1. BaGa2SiSe6 (space group No. 1): r2SCAN+rVV10 volume of the conventional unit cell (10 atoms) 261.8 Å³, volume per atom 26.18 Å³
2. RbTlClF (space group No. 156): r2SCAN+rVV10 cell volume (4 atoms) 105.5 Å³
3. Y3Zn2CdIn6 (space group No. 12): r2SCAN+D3(BJ)-ATM unit cell volume (24 atoms) 541.9 Å³
4. Al3BN4 (space group No. 36): DFT-LDA unit-cell volume (32 atoms) 287.4 Å³
5. HoCoCd2Ga3 (space group No. 115): DFT (PBE) volume of the unit cell 136.6 Å³, number of atoms in the cell 7
6. zinc-blende cadmium telluride: RPBE unit cell volume 303.2 Å³, number of atoms in the cell 8, volume per atom 37.90 Å³
7. Sr2PdGa3 (space group P-6m2): vdW-DF2 unit-cell volume 166.0 Å³, number of formula units Z 1, volume per atom 27.67 Å³
8. Ge12Si12O47Te (space group No. 1): r2SCAN meta-GGA volume of the unit cell (Z = 1) 975.6 Å³
9. Ca2RhAl3 (space group No. 194): PET-OMat-S (machine-learned potential) cell volume 239.9 Å³, number of formula units Z 2
10. TiCd (space group No. 221): MACE-MPA-0 (machine-learned potential) cell volume V (2 atoms) 37.88 Å³
11. silver aluminate (AgAlO2) (space group No. 194): PET-MAD-S 1.6+D3(BJ) (machine-learned potential) unit cell volume (8 atoms) 87.08 Å³, volume per atom 10.88 Å³
12. KInS2 (space group No. 5): DFT (PBEsol) unit cell volume (16 atoms) 543.7 Å³
13. Ti2W7 (space group No. 164): r2SCAN-L unit cell volume 143.9 Å³, number of atoms in the cell 9, volume per atom 15.99 Å³
14. WMo2SnSe8 (space group No. 187): PBE+D3(BJ) conventional cell volume 250.7 Å³, number of formula units Z 1
15. Ti4MoSi2B (space group No. 69): r2SCAN meta-GGA volume of the unit cell (64 atoms) 912.0 Å³
16. Pb4CdS3Se2 (space group No. 107): r2SCAN meta-GGA unit cell volume 533.5 Å³, number of atoms in the cell 20